Calculated properties

DFT-LDA predicts that As_S in monoclinic Li₆S₂Se [C2/m, #12] (on 1 of 8 sublattice sites) has a calculated largest energy gap near the Fermi level of 2.297 eV and a calculated energy of the lowest unoccupied state relative to the highest occupied state of 0.000 eV. DFT (r2SCAN) predicts that PrSb5O12 [R-3m] (remark: 4f levels left out) has a calculated smallest direct band-gap energy Eg,dir of 4.09 eV, a calculated Eg (with SOC) of 3.89 eV and a calculated min. direct gap (incl. SOC) of 4.08 eV. r²SCAN+rVV10 gives Sr2ZnBiAs [P21/m] a formation energy per atom of -0.98 eV per atom. DFT (r2SCAN) predicts that rhombohedral Ba₂CmTaO₆ [R3̄, #148] has a total magnetic moment of 0.00 μB per formula unit. DFT (PBEsol) predicts that the (110) surface of Zr4NbZn5 [P4/mmm] (7.1 Å film) has a work function Φ of 4.20 eV. r²SCAN+rVV10 gives recoil-free γ-ray resonance absorption by antimony-121 in rhombohedral CaGa₂Sb₂ [R3̄m, #166] a Sb isomer shift δ (vs. InSb) of 1.07 mm/s, a nuclear quadrupole coupling constant of antimony of 4.99 mm/s, an electric field gradient Vzz at Sb of -11.4 ×10²¹ V/m² and an asymmetry parameter η of the Sb EFG tensor of 0.00. DFT (r2SCAN) gives the (110) surface of SrCu2O2 [C2/m] a surface energy γ of 0.68 J m-2. DFT (PBEsol) predicts that tetragonal SrAl₃Si [P4/nmm, #129] has a V/N of 20.8 A^3/atom.